Computed values

- tetragonal PtVO4 [I41md], temperature: 300, mass of: Pt, mass: 50.9: Boltzmann equation in r²SCAN+U, with Pt's mass set to 50.9 (remark: without scattering by spins) mean lattice thermal conductivity at 300 K by the Boltzmann equation in r2SCAN+U, with one element's mass changed 24.84 W/(m K), lattice thermal conductivity in its best direction at 300 K by the Boltzmann equation in r2SCAN+U, with one element's mass changed 32.86 W/(m K), lattice thermal conductivity in its worst direction at 300 K by the Boltzmann equation in r2SCAN+U, with one element's mass changed 20.83 W/(m K), ratio of the best direction's lattice thermal conductivity to the worst's at 300 K by the Boltzmann equation in r2SCAN+U, with one element's mass changed 1.58, mean lattice thermal conductivity with one isotope of each element at 300 K by the Boltzmann equation in r2SCAN+U, with one element's mass changed 24.87 W/(m K), lattice thermal conductivity along a at 300 K by the Boltzmann equation in r2SCAN+U, with one element's mass changed 20.83 W/(m K)